First-principles data

Eliashberg theory (on r2SCAN's linear response, with PBEsol's spin-orbit correction) run on cubic Cu2 Ga1 Hf1 [Fm-3m], spin-orbit: if heavy finished: superconducting transition temperature from isotropic Eliashberg theory = 0.3 K, anisotropic Migdal–Eliashberg critical temperature Tc (r²SCAN, SOC-corrected where applicable) = 0.3 K, electron-phonon coupling parameter λel-ph = 0.42, ω_log (r2SCAN, with any SOC correction) = 9.6 meV, Sommerfeld coefficient γ (r2SCAN, SOC-corrected where applicable) = 3.65 mJ/(mol K²), intrinsic London penetration depth = 40 nm